First-principles data

DFT-r2SCAN predicts that SrAu2ZnAl in I-4m2 has an imaginary dielectric function ε_2 (interband only) at 3 eV of 5.6 and an imaginary dielectric function ε_2 (interband only) at 5 eV of 4.6.

r²SCAN+rVV10 predicts that monoclinic Th2CoBr2 in C2/m has an imaginary dielectric function ε_2 (interband only) at 3 eV of 8.2 and an imaginary dielectric function ε_2 (interband only) at 5 eV of 5.3.

DFT-r2SCAN predicts that tetragonal Ir2Ru in I4/mmm has an imaginary dielectric function ε_2 (interband only) at 3 eV of 20 and an imaginary dielectric function ε_2 (interband only) at 5 eV of 5.8.

DFT-r2SCAN gives Sc2HfCu in P4/mmm an imaginary dielectric function ε_2 (interband only) at 3 eV of 10 and an imaginary dielectric function ε_2 (interband only) at 5 eV of 7.8.

DFT-r2SCAN gives tetragonal Pd2Y5As in I4/mcm an imaginary dielectric function ε_2 (interband only) at 3 eV of 8.1 and an imaginary dielectric function ε_2 (interband only) at 5 eV of 7.3.

DFT-r2SCAN gives hexagonal Cd2Pd3Na3 in P-62m an imaginary dielectric function ε_2 (interband only) at 0.5 eV of 38, an imaginary dielectric function ε_2 (interband only) at 0.75 eV of 40, an imaginary dielectric function ε_2 (interband only) at 1 eV of 31, an imaginary dielectric function ε_2 (interband only) at 1.25 eV of 13, an imaginary dielectric function ε_2 (interband only) at 1.5 eV of 13 and an imaginary dielectric function ε_2 (interband only) at 2 eV of 11.

DFT-r2SCAN gives orthorhombic GaAg in Pnma an imaginary dielectric function ε_2 (interband only) at 3 eV of 12 and an imaginary dielectric function ε_2 (interband only) at 5 eV of 3.2.

DFT-r2SCAN gives monoclinic PtPd2Ca2 in C2/c an imaginary dielectric function ε_2 (interband only) at 3 eV of 11 and an imaginary dielectric function ε_2 (interband only) at 5 eV of 7.0.

DFT-r2SCAN predicts that rhombohedral Be2Rb3F8 in R-3m has an imaginary dielectric function ε_2 (interband only) at 3 eV of 0.04 and an imaginary dielectric function ε_2 (interband only) at 5 eV of 0.00.

DFT-r2SCAN predicts that SrAuZn2Ga in Imm2 has an imaginary dielectric function ε_2 (interband only) at 0.5 eV of 58, an imaginary dielectric function ε_2 (interband only) at 0.75 eV of 46, an imaginary dielectric function ε_2 (interband only) at 1 eV of 31, an imaginary dielectric function ε_2 (interband only) at 1.25 eV of 26, an imaginary dielectric function ε_2 (interband only) at 1.5 eV of 24 and an imaginary dielectric function ε_2 (interband only) at 2 eV of 14.

DFT-r2SCAN gives cubic BiAuPd2 in Fm-3m an imaginary dielectric function ε_2 (interband only) at 3 eV of 15 and an imaginary dielectric function ε_2 (interband only) at 5 eV of 6.1.

DFT-r2SCAN gives orthorhombic Ga2PtY in Cmcm an imaginary dielectric function ε_2 (interband only) at 0.5 eV of 30, an imaginary dielectric function ε_2 (interband only) at 0.75 eV of 25, an imaginary dielectric function ε_2 (interband only) at 1 eV of 22, an imaginary dielectric function ε_2 (interband only) at 1.25 eV of 16, an imaginary dielectric function ε_2 (interband only) at 1.5 eV of 23 and an imaginary dielectric function ε_2 (interband only) at 2 eV of 22.

DFT-r2SCAN predicts that rhombohedral Y8P3OS4 in R-3m has an imaginary dielectric function ε_2 (interband only) at 3 eV of 3.3 and an imaginary dielectric function ε_2 (interband only) at 5 eV of 5.5.

DFT-r2SCAN gives orthorhombic Ni2HfB4 in Immm an imaginary dielectric function ε_2 (interband only) at 3 eV of 11 and an imaginary dielectric function ε_2 (interband only) at 5 eV of 10.

DFT-r2SCAN predicts that tetragonal Zn4Pt5Co in P4/mmm has an imaginary dielectric function ε_2 (interband only) at 0.5 eV of 62, an imaginary dielectric function ε_2 (interband only) at 0.75 eV of 38, an imaginary dielectric function ε_2 (interband only) at 1 eV of 27, an imaginary dielectric function ε_2 (interband only) at 1.25 eV of 26, an imaginary dielectric function ε_2 (interband only) at 1.5 eV of 21 and an imaginary dielectric function ε_2 (interband only) at 2 eV of 16.

DFT-r2SCAN predicts that tetragonal Ir3RuLa2P4 in P-4m2 has an imaginary dielectric function ε_2 (interband only) at 3 eV of 13 and an imaginary dielectric function ε_2 (interband only) at 5 eV of 10.